Task: estimate the r2SCAN and r2SCAN+rVV10 result for orthorhombic Ag2 Se3 Si1 in #36.
Answer: highest polar longitudinal frequency 472 cm-1

Q: What does r²SCAN give for sulvanite-type copper niobium selenide?
A: The highest polar longitudinal frequency is 320 cm-1.

Task: estimate the r2SCAN+U and HSE06 result for O3-NaVS2 in #166.
Answer: highest polar longitudinal frequency 381 cm-1

Q: What does r²SCAN give for La2Hf2O5Se2 in I4/mmm?
A: The highest polar longitudinal frequency is 961 cm-1.

Q: What does r2SCAN+U+rVV10 and HSE06 give for MnI2 in P-3m1?
A: The highest polar longitudinal frequency is 201 cm-1.

Q: What does r²SCAN give for spinel disodium molybdate?
A: The highest polar longitudinal frequency is 916 cm-1.

Q: What does r²SCAN give for rhombohedral B2 Ba1 Hf1 O6 in #148?
A: The highest polar longitudinal frequency is 1406 cm-1.

Q: What does r²SCAN give for BaZn2P2 in I4/mmm?
A: The highest polar longitudinal frequency is 311 cm-1.

Q: What does r2SCAN and r2SCAN+rVV10 give for trigonal tricalcium diarsenide (Ca3As2) in #164?
A: The highest polar longitudinal frequency is 267 cm-1.

Task: estimate the r²SCAN result for sodalite-type Ca4Al6O12Te.
Answer: highest polar longitudinal frequency 914 cm-1

Q: What does r2SCAN+U and HSE06 give for MgFeF6 in P-1?
A: The highest polar longitudinal frequency is 710 cm-1.

Task: estimate the r²SCAN result for monoclinic Al6 La4 O15 in #15.
Answer: highest polar longitudinal frequency 919 cm-1

Q: What does r2SCAN and HSE06 give for trigonal Ba6 Cl2 O12 Pt1 Ru2 in #164?
A: The highest polar longitudinal frequency is 775 cm-1.

Task: estimate the r²SCAN result for trigonal F6 Mg1 Sr1 Zn1 in #163.
Answer: highest polar longitudinal frequency 529 cm-1

Task: estimate the r2SCAN and r2SCAN+rVV10 result for stibioclaudetite (SbAsO3) in P21/c.
Answer: highest polar longitudinal frequency 811 cm-1

Task: estimate the r²SCAN result for monoclinic Ba1 Bi1 Ga1 O4 in #11.
Answer: highest polar longitudinal frequency 715 cm-1

Task: estimate the r2SCAN+rVV10 and HSE06 result for orthorhombic Ba1 Gd2 S4 in #62.
Answer: highest polar longitudinal frequency 332 cm-1

Task: estimate the r2SCAN and r2SCAN+rVV10 result for rhombohedral Bi2 S2 Se1 in #166.
Answer: highest polar longitudinal frequency 255 cm-1

Task: estimate the r²SCAN result for cubic dithulium trisulfide (Tm2S3) in #206.
Answer: highest polar longitudinal frequency 340 cm-1

Task: estimate the r2SCAN+U and HSE06 result for rhombohedral Mn2 O6 Sr3 in #167.
Answer: highest polar longitudinal frequency 627 cm-1

Task: estimate the r²SCAN result for tetragonal Ba2 N2 Zn1 in #139.
Answer: highest polar longitudinal frequency 756 cm-1

Task: estimate the r²SCAN result for triclinic H1 K1 O8 P2 Zn2 in #2.
Answer: highest polar longitudinal frequency 3102 cm-1

Q: What does r2SCAN and r2SCAN+rVV10 give for rhombohedral Mg4 Se1 Te3 in #160?
A: The highest polar longitudinal frequency is 320 cm-1.

Task: estimate the r2SCAN+U and HSE06 result for monoclinic Ga2 Mn1 Mo1 O6 in #15.
Answer: highest polar longitudinal frequency 800 cm-1

Q: What does r²SCAN give for tetragonal F4 La2 S2 Sr1 in #139?
A: The highest polar longitudinal frequency is 393 cm-1.

Task: estimate the r2SCAN+U and HSE06 result for Mn3CrO8 in P63mc.
Answer: highest polar longitudinal frequency 743 cm-1

Task: estimate the r²SCAN result for Ca3AsN in Pnma.
Answer: highest polar longitudinal frequency 502 cm-1

Task: estimate the r2SCAN and r2SCAN+rVV10 result for orthorhombic Se4 Sn1 Sr1 Zn1 in #40.
Answer: highest polar longitudinal frequency 274 cm-1

Q: What does r²SCAN give for cubic aluminium trifluoride (AlF3) in #204?
A: The highest polar longitudinal frequency is 807 cm-1.

Task: estimate the r2SCAN and HSE06 result for MgCr2SnSe6 in R3.
Answer: highest polar longitudinal frequency 286 cm-1

Task: estimate the r2SCAN+U and HSE06 result for orthorhombic Cr1 Mg14 O16 Zn1 in #47.
Answer: highest polar longitudinal frequency 718 cm-1

Task: estimate the r2SCAN and r2SCAN+rVV10 result for Cs2Hg3Ge2S8 in P-1.
Answer: highest polar longitudinal frequency 407 cm-1